Computed values

Compound & Space group & Theory & Result \\
\hline
cotunnite (PbCl2) & Pnma & r2SCAN+rVV10 & mean Bader basin volume (Pb) 23.0 Å³; mean Bader basin volume (Cl) 27.2 Å³ \\
GdCeO$_2$S & P3m1 & r²SCAN & mean Bader basin volume (Ce) 18.4 Å³; mean Bader basin volume (Gd) 15.5 Å³; mean Bader basin volume (O) 14.5 Å³; mean Bader basin volume (S) 27.6 Å³ \\
Tl2ReCl5F & I4mm & r2SCAN+rVV10 & mean Bader basin volume (Tl) 29.7 Å³; mean Bader basin volume (Re) 12.7 Å³; mean Bader basin volume (Cl) 26.7 Å³; mean Bader basin volume (F) 17.0 Å³ \\
Ga$_4$BaO$_7$ & P6$_3$/m & r²SCAN & mean Bader basin volume (Ba) 24.8 Å³; mean Bader basin volume (Ga) 7.7 Å³; mean Bader basin volume (O) 13.7 Å³ \\
GaTaZr & Ima2 & r²SCAN & mean Bader basin volume (Zr) 15.3 Å³; mean Bader basin volume (Ta) 21.1 Å³; mean Bader basin volume (Ga) 18.6 Å³ \\
NiTa$_4$Si & I422 & r²SCAN & mean Bader basin volume (Ta) 16.0 Å³; mean Bader basin volume (Ni) 14.5 Å³; mean Bader basin volume (Si) 16.2 Å³ \\
Ba3Ni(CN)3 & P63/m & r²SCAN & mean Bader basin volume (Ba) 30.6 Å³; mean Bader basin volume (Ni) 21.1 Å³; mean Bader basin volume (C) 12.0 Å³; mean Bader basin volume (N) 19.9 Å³ \\
MnNi$_2$Si & P4/mmm & r²SCAN & mean Bader basin volume (Ni) 11.6 Å³; mean Bader basin volume (Mn) 9.8 Å³; mean Bader basin volume (Si) 12.7 Å³ \\
hP16-WB3 & P63/mmc & r²SCAN & mean Bader basin volume (W) 11.9 Å³; mean Bader basin volume (B) 8.2 Å³ \\
Zr$_2$RhTe$_4$ & C2/m & r2SCAN+rVV10 & mean Bader basin volume (Rh) 17.8 Å³; mean Bader basin volume (Zr) 15.4 Å³; mean Bader basin volume (Te) 31.8 Å³ \\
Rh$_2$Mg$_3$Si & Fd$\bar{3}$m & r²SCAN & mean Bader basin volume (Mg) 6.8 Å³; mean Bader basin volume (Rh) 30.7 Å³; mean Bader basin volume (Si) 14.6 Å³ \\
Al$_9$Pd$_4$La$_{11}$ & Cmmm & r²SCAN & mean Bader basin volume (La) 24.3 Å³; mean Bader basin volume (Pd) 25.6 Å³; mean Bader basin volume (Al) 28.0 Å³ \\
InZn$_5$Ba$_2$ & Cmcm & r²SCAN & mean Bader basin volume (Ba) 27.9 Å³; mean Bader basin volume (Zn) 22.5 Å³; mean Bader basin volume (In) 35.1 Å³ \\
Ir$_9$Rh$_2$Ni & P4/mmm & r²SCAN & mean Bader basin volume (Ni) 9.5 Å³; mean Bader basin volume (Rh) 12.6 Å³; mean Bader basin volume (Ir) 14.7 Å³ \\
C$_5$H$_{10}$BrN$_3$O & P$\bar{1}$ & r2SCAN+rVV10 & mean Bader basin volume (C) 9.2 Å³; mean Bader basin volume (H) 4.0 Å³; mean Bader basin volume (O) 20.7 Å³; mean Bader basin volume (N) 15.9 Å³; mean Bader basin volume (Br) 38.8 Å³ \\
PaTlCs$_2$F$_8$ & I$\bar{4}$m2 & r²SCAN & mean Bader basin volume (Cs) 34.9 Å³; mean Bader basin volume (Tl) 31.5 Å³; mean Bader basin volume (Pa) 14.9 Å³; mean Bader basin volume (F) 15.7 Å³ \\
TiAg$_4$S$_5$ & I4 & r²SCAN & mean Bader basin volume (Ag) 18.5 Å³; mean Bader basin volume (Ti) 9.6 Å³; mean Bader basin volume (S) 23.0 Å³ \\
Sc5HfAg4 & P4/mmm & r²SCAN & mean Bader basin volume (Sc) 12.5 Å³; mean Bader basin volume (Hf) 32.9 Å³; mean Bader basin volume (Ag) 27.5 Å³ \\
V$_3$SrO$_7$ & Pmmn & r2SCAN+U & mean Bader basin volume (Sr) 17.1 Å³; mean Bader basin volume (V) 8.0 Å³; mean Bader basin volume (O) 15.5 Å³ \\
Sc2CoIr3Si4 & P-4m2 & r²SCAN & mean Bader basin volume (Sc) 11.0 Å³; mean Bader basin volume (Co) 13.2 Å³; mean Bader basin volume (Ir) 25.6 Å³; mean Bader basin volume (Si) 10.2 Å³ \\
PdFeHf$_2$ & P4/mmm & r²SCAN & mean Bader basin volume (Hf) 14.4 Å³; mean Bader basin volume (Fe) 17.5 Å³; mean Bader basin volume (Pd) 21.6 Å³ \\
Ir$_2$TaHfCa & I$\bar{4}$m2 & r²SCAN & mean Bader basin volume (Ca) 14.0 Å³; mean Bader basin volume (Hf) 14.8 Å³; mean Bader basin volume (Ta) 17.2 Å³; mean Bader basin volume (Ir) 30.0 Å³ \\
IrFe$_5$ & Cmmm & r²SCAN & mean Bader basin volume (Fe) 11.3 Å³; mean Bader basin volume (Ir) 18.1 Å³ \\
Ga$_4$Au$_3$NiCa$_2$ & P$\bar{4}$m2 & r²SCAN & mean Bader basin volume (Ca) 14.1 Å³; mean Bader basin volume (Ni) 16.8 Å³; mean Bader basin volume (Au) 27.0 Å³; mean Bader basin volume (Ga) 16.7 Å³ \\
Zn$_4$Ag$_2$Cu & P1 & r²SCAN & mean Bader basin volume (Cu) 13.6 Å³; mean Bader basin volume (Ag) 17.4 Å³; mean Bader basin volume (Zn) 13.4 Å³ \\
epsilon-NbN & P63/mmc & r²SCAN & mean Bader basin volume (Nb) 11.1 Å³; mean Bader basin volume (N) 10.6 Å³ \\
Bi$_2$Mg$_2$Ba & P$\bar{3}$m1 & r2SCAN+rVV10 & mean Bader basin volume (Ba) 30.0 Å³; mean Bader basin volume (Mg) 8.7 Å³; mean Bader basin volume (Bi) 60.8 Å³ \\
TiSrTeO$_6$ & P312 & r²SCAN & mean Bader basin volume (Sr) 17.7 Å³; mean Bader basin volume (Ti) 6.9 Å³; mean Bader basin volume (Te) 8.5 Å³; mean Bader basin volume (O) 15.4 Å³ \\
VFePdPt & I-4m2 & r²SCAN & mean Bader basin volume (V) 9.9 Å³; mean Bader basin volume (Fe) 11.3 Å³; mean Bader basin volume (Pd) 16.0 Å³; mean Bader basin volume (Pt) 19.1 Å³ \\
NiAs-type scandium monotelluride & - & r2SCAN+rVV10 & mean Bader basin volume (Sc) 12.5 Å³; mean Bader basin volume (Te) 38.1 Å³ \\
BiCr(PO4)2 & P-3m1 & r2SCAN+U & mean Bader basin volume (Bi) 16.9 Å³; mean Bader basin volume (Cr) 7.7 Å³; mean Bader basin volume (P) 2.7 Å³; mean Bader basin volume (O) 14.5 Å³ \\
FeHF$_4$ & C2/c & r2SCAN+U+rVV10 & mean Bader basin volume (Fe) 7.3 Å³; mean Bader basin volume (H) 0.8 Å³; mean Bader basin volume (F) 13.8 Å³ \\